Simulation summary

r²SCAN gives HgGeF6 (#148) a volume of the conventional unit cell (hexagonal axes, Z = 3) of 321.6 Å³.

r²SCAN gives Hg2SeS (#115) a volume of the conventional unit cell (4 atoms) of 111.6 Å³.

PBE gives HfTaCN (P4/mmm) a conventional cell volume of 46.07 Å³ and a number of atoms in the cell of 4.

r²SCAN predicts that Y2ScTe2 (#127) has a unit cell volume (10 atoms) of 265.8 Å³ and a volume per atom of 26.58 Å³.

r2SCAN+rVV10 predicts that MoO2(HPO4)·H2O (#11) has a volume of the unit cell (24 atoms) of 275.0 Å³.

PET-OMAD-S (machine-learned potential) gives RhSn4 (#152) a cell volume V (15 atoms) of 340.9 Å³.

HSE06 gives Sn4GeSe6 (#12) a unit-cell volume of 585.2 Å³ and a number of formula units Z of 2.

r²SCAN predicts that SrScF5 (#2) has a unit cell volume (Z = 2) of 194.0 Å³.

PBEsol predicts that pyrite-type nickel disulphide (#205) has a volume of the unit cell (12 atoms) of 168.0 Å³.

rev-vdW-DF2 predicts that Bi4Se3 (#166) has a conventional cell volume (hexagonal axes) of 1294 Å³ and a number of atoms in the cell of 42.

LDA gives Sn2ZrS6 (#164) a unit cell volume (Z = 1) of 192.8 Å³.

r²SCAN predicts that MgMnSn4 (#140) has a volume of the conventional unit cell (Z = 4) of 555.1 Å³.